ThCr2Si2-type LaCo2P2 in I4/mmm, no. 139 | MACE-MPA-0 (machine-learned potential) | unit cell volume: 160.3 Å³ | number of formula units Z: 2 | volume per atom: 16.03 Å³
MgB2GeN4 in I-42m | PBEsol+D3(BJ)-ATM | conventional cell volume (Z = 2): 133.6 Å³
orthorhombic Zn2Cd2S2SeTe in Ama2, no. 40 | r²SCAN | conventional cell volume: 812.5 Å³ | number of formula units Z: 4
rhombohedral HgTl3 in R-3m, no. 166 | r2SCAN+rVV10 | cell volume V (hexagonal axes): 334.7 Å³ | number of formula units Z: 3
rhombohedral MnIr2Al4 in R-3m, no. 166 | r²SCAN | unit cell volume (hexagonal axes): 313.1 Å³ | number of atoms in the cell: 21
monoclinic Ca3C3Cl2 in C2/m, no. 12 | r2SCAN+rVV10 | unit cell volume (Z = 2): 298.6 Å³
trigonal WMoS3Se in P3m1, no. 156 | PBE+D3(BJ) | unit cell volume: 107.6 Å³ | number of formula units Z: 1 | volume per atom: 17.93 Å³
orthorhombic lithium tetrafluoroborate in Cmcm, no. 63 | r²SCAN | unit cell volume: 246.5 Å³ | number of atoms in the cell: 24
rhombohedral Zr3Bi2 in R-3m, no. 166 | OFR2 | cell volume (hexagonal axes): 759.0 Å³ | number of atoms in the cell: 30
triclinic Ca2Fe3O7 in P-1, no. 2 | r2SCAN+U | unit cell volume (12 atoms): 128.8 Å³
ScRhP in P63/mmc | r²SCAN | volume of the conventional unit cell (6 atoms): 99.30 Å³
cubic Ba6ZrSe2S6 in Fm-3m, no. 225 | GGA-PBEsol | volume of the conventional unit cell (60 atoms): 1974 Å³ | volume per atom: 32.91 Å³
monoclinic Cs2Ag2Cd2Te3Se in C2, no. 5 | r2SCAN+D3(BJ)-ATM | cell volume: 647.3 Å³ | number of formula units Z: 2
tetragonal Mg4MnSe5 in I-4, no. 82 | r2SCAN+rVV10 | cell volume V: 516.6 Å³ | number of atoms in the cell: 20
BiGaSe3 in Ama2 | HSE06+D3 | cell volume V (Z = 4): 547.0 Å³
cubic TiMnRhCo in F-43m, no. 216 | GGA-PBEsol | volume of the unit cell: 209.2 Å³ | number of atoms in the cell: 16
zinc-blende ZnS in F-43m | r2SCAN+D3(BJ) | unit cell volume: 153.3 Å³ | number of atoms in the cell: 8
monoclinic PrY7Ta24N48 in Cm, no. 8 | r2SCANh | cell volume (160 atoms): 1816 Å³
monoclinic SnReTe4 in P2/m, no. 10 | rev-vdW-DF2 | unit cell volume (6 atoms): 168.8 Å³
GeSnSSe in Cm | vdW-DF-cx | unit cell volume: 378.6 Å³ | number of atoms in the cell: 16
triclinic C10H11FINO2 in P-1, no. 2 | r2SCAN+rVV10 | unit cell volume (52 atoms): 523.6 Å³
rhombohedral Bi6MoO12 in R-3, no. 148 | r²SCAN | volume of the unit cell (hexagonal axes): 877.2 Å³ | number of atoms in the cell: 57 | volume per atom: 15.39 Å³
triclinic Li3HTeO5 in P-1, no. 2 | r²SCAN | volume of the conventional unit cell: 186.4 Å³ | number of atoms in the cell: 20 | volume per atom: 9.320 Å³
rhombohedral InSbSe2Te in R3m, no. 160 | r2SCAN+D3(BJ) | volume of the conventional unit cell (hexagonal axes): 418.3 Å³ | number of atoms in the cell: 15
tetragonal CdZn2Se2Br2 in P-4m2, no. 115 | r²SCAN | unit cell volume (Z = 1): 194.6 Å³
Mn2AlAu in P4/mmm | LDA | unit-cell volume: 53.45 Å³ | number of formula units Z: 1
cubic ordered Cs0.5K0.5TaO3 in Fm-3m, no. 225 | r²SCAN | unit cell volume (40 atoms): 535.2 Å³
TiNb in Cmmm | r²SCAN | unit-cell volume: 70.96 Å³ | number of formula units Z: 2
MnNbSe5 in P21/m | r²SCAN | conventional cell volume: 322.8 Å³ | number of formula units Z: 2 | volume per atom: 23.06 Å³
ScAlN2 in P3m1 | LDA | unit cell volume: 47.47 Å³ | number of atoms in the cell: 4
orthorhombic vanadium monotelluride in Cmcm, no. 63 | MACE-MPA-0 (machine-learned potential) | unit cell volume (Z = 4): 175.8 Å³ | volume per atom: 21.97 Å³
Co2Ir in I4/mmm | MACE-MPA-0 (machine-learned potential) (remark: not the ground state) | unit cell volume: 73.94 Å³ | number of formula units Z: 2